Q: What does r2SCAN+rVV10 give for Ba₄SeCl₆ (Imm2, #44)?
A: The nearest-neighbour bond length d(Ba–Cl) is 3.03 Å and the nearest-neighbour bond length d(Ba–Se) is 3.13 Å.